Calculated properties

crystal & symmetry & functional & result \\
\hline
La6MgCu & I4/mmm & r2SCAN meta-GGA & NN La–Cu separation 3.31 angstrom; NN La–Mg separation 3.31 angstrom; shortest La–La bond length 3.74 angstrom \\
monoclinic U2ZrSe6 & C2/m & r2SCAN+rVV10 & NN Zr–Se separation 2.68 angstrom; NN U–Se separation 2.82 angstrom \\
orthorhombic ZrRhAs & Pnma & r2SCAN meta-GGA & NN Rh–As separation 2.50 angstrom; NN Zr–As separation 2.77 angstrom \\
monoclinic Nb2FeSi2 & C2/m & r2SCAN meta-GGA & NN Fe–Si separation 2.20 angstrom; NN Nb–Si separation 2.60 angstrom \\
trigonal SmTbGeCl2 & P3m1 & r2SCAN+rVV10 & NN Tb–Cl separation 2.82 angstrom; NN Sm–Cl separation 2.86 angstrom; NN Tb–Ge separation 2.87 angstrom \\
Ra4AsBr4 & C2/m & r2SCAN+rVV10 & NN Ra–As separation 3.29 angstrom; NN Ra–Br separation 3.37 angstrom \\
tetragonal PrAs & P4/mmm & r2SCAN+rVV10 & NN Pr–As separation 3.20 angstrom \\
triclinic C15H17N3 & P-1 & r2SCAN+rVV10 & NN H–N separation 1.02 angstrom; NN C–H separation 1.08 angstrom; NN C–N separation 1.30 angstrom; shortest C–C bond length 1.39 angstrom; shortest N–N bond length 1.43 angstrom \\
rhombohedral Na3NpPu3S8 & R-3m & r2SCAN+rVV10 & NN Np–S separation 2.70 angstrom; NN Pu–S separation 2.80 angstrom; NN Na–S separation 2.92 angstrom \\
trigonal GdMgCuAs2 & P3m1 & r2SCAN meta-GGA & NN Cu–As separation 2.51 angstrom; NN Mg–As separation 2.55 angstrom; NN Gd–As separation 2.89 angstrom \\
orthorhombic TaNbNi2B2 & Amm2 & r2SCAN meta-GGA & shortest B–B bond length 1.79 angstrom; NN Ni–B separation 2.23 angstrom; NN Nb–B separation 2.39 angstrom; NN Ta–B separation 2.39 angstrom \\
SrY3S4 & Cmmm & r2SCAN meta-GGA & NN Y–S separation 2.75 angstrom; NN Sr–S separation 2.88 angstrom \\
triclinic Li4AlCr3O8 & P-1 & r2SCAN+U & NN Al–O separation 1.92 angstrom; NN Cr–O separation 1.99 angstrom; NN Li–O separation 2.09 angstrom \\
hexagonal TeO3 & P6322 & r2SCAN meta-GGA & NN Te–O separation 1.93 angstrom \\
monoclinic Ti4CN & P21/c & r2SCAN meta-GGA & NN Ti–N separation 2.07 angstrom; NN Ti–C separation 2.10 angstrom \\
orthorhombic Au7Zn2Ga2 & Imm2 & r2SCAN meta-GGA & NN Au–Ga separation 2.65 angstrom; NN Au–Zn separation 2.65 angstrom \\
Ba3AlSn2 & Pnma & r2SCAN meta-GGA & NN Al–Sn separation 2.78 angstrom; NN Ba–Al separation 3.43 angstrom; NN Ba–Sn separation 3.54 angstrom \\
MgIn3Bi & P-1 & r2SCAN+rVV10 & NN Mg–In separation 3.12 angstrom; NN Mg–Bi separation 3.13 angstrom; shortest In–In bond length 3.14 angstrom \\
monoclinic MgPd6In3 & P21/m & r2SCAN meta-GGA & NN Mg–Pd separation 2.66 angstrom; NN Pd–In separation 2.69 angstrom; shortest Pd–Pd bond length 2.80 angstrom \\
trigonal Co2IrSb6 & P-31m & r2SCAN meta-GGA & NN Co–Sb separation 2.50 angstrom; NN Ir–Sb separation 2.63 angstrom \\
LaNi2ZnAl4 & Immm & r2SCAN meta-GGA & NN Ni–Zn separation 2.32 angstrom; NN Ni–Al separation 2.40 angstrom; NN La–Ni separation 3.20 angstrom \\
BaAgScS3 & Cmcm & r2SCAN meta-GGA & NN Ag–S separation 2.45 angstrom; NN Sc–S separation 2.69 angstrom; NN Ba–S separation 3.10 angstrom \\
tetragonal MoIrZn & P4mm & r2SCAN meta-GGA & NN Ir–Zn separation 2.65 angstrom; shortest Zn–Zn bond length 2.65 angstrom; NN Mo–Ir separation 2.67 angstrom \\
tetragonal Ca4ReN5 & I4 & r2SCAN meta-GGA & NN Re–N separation 1.79 angstrom; NN Ca–N separation 2.33 angstrom \\
cubic Sr4Fe3InO12 & Im-3m & r2SCAN+U & NN Fe–O separation 1.83 angstrom; NN In–O separation 2.08 angstrom; NN Sr–O separation 2.76 angstrom \\
triclinic Li4P2O7 & P-1 & r2SCAN meta-GGA & NN P–O separation 1.51 angstrom; NN Li–O separation 1.87 angstrom \\
monoclinic K3Pm2DySe6 & C2/m & r2SCAN+rVV10 & NN Dy–Se separation 2.88 angstrom; NN Pm–Se separation 2.94 angstrom; NN K–Se separation 3.27 angstrom \\
orthorhombic Ra2La3Cu2AmO10 & Amm2 & r2SCAN+U & NN Cu–O separation 1.95 angstrom; NN Am–O separation 2.33 angstrom; NN La–O separation 2.39 angstrom; NN Ra–O separation 2.95 angstrom \\
monoclinic Tl6I5F & C2/m & r2SCAN+rVV10 & NN Tl–F separation 2.71 angstrom; NN Tl–I separation 3.36 angstrom \\
tetragonal LaLuCu2O2S2 & P4mm & r2SCAN meta-GGA & NN Lu–O separation 2.19 angstrom; NN Cu–S separation 2.36 angstrom; NN La–O separation 2.36 angstrom \\
trigonal TlPbNpCl6 & P-31c & r2SCAN+U & NN Np–Cl separation 2.76 angstrom; NN Pb–Cl separation 2.90 angstrom; NN Tl–Cl separation 3.23 angstrom \\
cubic Cu6VWSe8 & F-43m & r2SCAN meta-GGA & NN V–Se separation 2.39 angstrom; NN W–Se separation 2.39 angstrom; NN Cu–Se separation 2.41 angstrom \\